DFT results

With r2SCAN meta-GGA, we obtain for Li6Ni2CuN3 (space group P-31m) a volume of the unit cell of 127.4 Å³, a number of formula units Z of 1 and a volume per atom of 10.62 Å³.
Calculations on rock-salt silver monochloride with DFT (PBE) yield a volume of the unit cell (8 atoms) of 176.1 Å³.
With PET-MAD-S 1.6 (machine-learned potential), we obtain for La2Ag4TlCd (space group P4/mmm, No. 123) a volume of the unit cell of 188.2 Å³, a number of formula units Z of 1 and a volume per atom of 23.53 Å³.
With BEEF-vdW, we obtain for Zr3Ti3Sn2 (space group Pm) a volume of the unit cell of 164.0 Å³ and a number of atoms in the cell of 8.
Calculations on BeGeP2 (space group R3m, No. 160) with DFT (PBE) yield a volume of the unit cell (hexagonal axes) of 214.2 Å³ and a number of atoms in the cell of 12.
Calculations on LiBeAs (space group P4/nmm, No. 129) with r2SCAN+D3(BJ) yield a volume of the unit cell of 84.02 Å³ and a number of formula units Z of 2.
With DFT (PBEsol), we obtain for BaSr2CdGe4Si (space group Cm, No. 8) a volume of the unit cell of 455.6 Å³ and a number of formula units Z of 2.
With r2SCAN meta-GGA, we obtain for SrSbBiO6 (space group P312, No. 149) a volume of the unit cell (9 atoms) of 137.5 Å³ and a volume per atom of 15.28 Å³.
With DFT (PBEsol), we obtain for PdNiGeSi (space group Pmn21) a volume of the unit cell (Z = 2) of 111.1 Å³ and a volume per atom of 13.89 Å³.
Calculations on CsSbSeTe (space group R3m, No. 160) with DFT (PBEsol) yield a volume of the unit cell (hexagonal axes, 12 atoms) of 417.9 Å³ and a volume per atom of 34.82 Å³.
With r2SCAN meta-GGA, we obtain for BaCa2PAs (space group P4mm, No. 99) a volume of the unit cell (5 atoms) of 181.9 Å³ and a volume per atom of 36.38 Å³.
Calculations on Y3PdZn2 (space group P-3m1, No. 164) with DFT-LDA yield a volume of the unit cell (Z = 1) of 124.1 Å³ and a volume per atom of 20.68 Å³.
With r2SCAN+rVV10, we obtain for CaAg2Ge2 (space group Fmmm, No. 69) a volume of the unit cell (20 atoms) of 401.0 Å³.
With HSE06 hybrid DFT, we obtain for Sr2MnO3 (space group Immm, No. 71) a volume of the unit cell of 176.5 Å³, a number of atoms in the cell of 12 and a volume per atom of 14.71 Å³.
With r2SCAN meta-GGA, we obtain for Ca3InO (space group P63/mmc) a volume of the unit cell of 238.8 Å³ and a number of atoms in the cell of 10.
With r2SCAN+rVV10, we obtain for InGa3Sb3As (space group Pmn21) a volume of the unit cell of 452.3 Å³ and a number of atoms in the cell of 16.